hexagonal Ca₅V₃O₁₃ [P6₃/m, no. 176] was studied in HSE06, where its unit-cell volume (Z = 2) equals 589.3 Å³.

vacancy-ordered double perovskite cesium hexachlorohafnate was studied in PBE, where its conventional cell volume (36 atoms) equals 1245 Å³.

hexagonal HfMnGe [P6̄2m, no. 189] was studied in r2SCAN, where its unit cell volume equals 149.1 Å³, its number of formula units Z equals 3 and its volume per atom equals 16.57 Å³.

orthorhombic Ag2SO4 [Fddd] was studied in PBE, where its volume of the unit cell (56 atoms) equals 826.0 Å³.

hexagonal NbMoN₂ [P6₃/mmc, no. 194] was studied in PBEsol, where its cell volume V (8 atoms) equals 81.80 Å³.

Within r2SCAN+rVV10, orthorhombic palladium(II) iodate [Pbca, no. 61] is found to have a unit cell volume of 518.4 Å³ and a number of atoms in the cell of 36.

cubic TlBaBiTeO₆ [F4̄3m, no. 216] was studied in r2SCAN, where its unit cell volume (40 atoms) equals 617.2 Å³ and its volume per atom equals 15.43 Å³.

Ta5Mo4Au [P4/mmm] was studied in r2SCAN, where its cell volume V (10 atoms) equals 169.2 Å³.

tetragonal FeHf₂Ga₂ [P4/mbm, no. 127] was studied in MS-PBEl, where its conventional cell volume (10 atoms) equals 168.0 Å³.

Within r2SCAN, monoclinic TiSnSi₂O₈ [C2, no. 5] (remark: doubtful: the cells may differ in a second way, such as a distortion that only some of them made, so their differences needn't come from the stated change) is found to have a cell volume of 450.3 Å³ and a number of formula units Z of 2.

orthorhombic SnSi₃ [Cmcm, no. 63] was studied in SG4, where its volume of the unit cell equals 364.5 Å³ and its number of formula units Z equals 4.

Within revTPSS, hexagonal strontium [P6₃/mmc, no. 194] is found to have a unit cell volume (4 atoms) of 217.9 Å³.

Within PBEsol, trigonal Cd₅ZnSSe₅ [P3m1, no. 156] is found to have a unit-cell volume (12 atoms) of 320.3 Å³ and a volume per atom of 26.69 Å³.

Within r2SCAN+rVV10, orthorhombic Ta₃S₂ [Aem2, no. 39] is found to have a cell volume V of 724.8 Å³ and a number of atoms in the cell of 40.

Within PBE, Fe6Co4NiPd [I4/mmm] is found to have a conventional cell volume (Z = 2) of 285.5 Å³ and a volume per atom of 11.90 Å³.

Within r2SCAN, trigonal Ga₂AsSb [P3m1, no. 156] is found to have a volume of the unit cell of 412.6 Å³ and a number of atoms in the cell of 16.

orthorhombic InGaAsSb [Pmm2, no. 25] was studied in r2SCAN, where its unit cell volume (4 atoms) equals 114.8 Å³ and its volume per atom equals 28.69 Å³.

Within PBEsol, orthorhombic Fe₅Ni₃ [C222, no. 21] is found to have a cell volume V (16 atoms) of 174.7 Å³.

Within WC, trigonal PdAuSnSb [P3m1, no. 156] is found to have a volume of the unit cell (4 atoms) of 87.28 Å³.

B19 MoIr [Pmma] was studied in PBEsol, where its volume of the conventional unit cell equals 58.17 Å³ and its number of formula units Z equals 2.

cubic elemental antimony [Pm3̄m, no. 221] was studied in MACE-MPA-0 (machine-learned potential), where its unit cell volume equals 29.97 Å³ and its number of atoms in the cell equals 1.

Within SCAN+rVV10, orthorhombic LuScS₂Br₂ [Pmm2, no. 25] is found to have a cell volume of 159.1 Å³, a number of formula units Z of 1 and a volume per atom of 26.52 Å³.

monoclinic CuSbCl₄ [C2/m, no. 12] was studied in LDA, where its volume of the conventional unit cell equals 259.9 Å³ and its number of formula units Z equals 2.

rhombohedral Li₃Cr₃TiO₈ [R3̄m, no. 166] was studied in r2SCAN+U, where its volume of the conventional unit cell (hexagonal axes) equals 428.4 Å³, its number of atoms in the cell equals 45 and its volume per atom equals 9.520 Å³.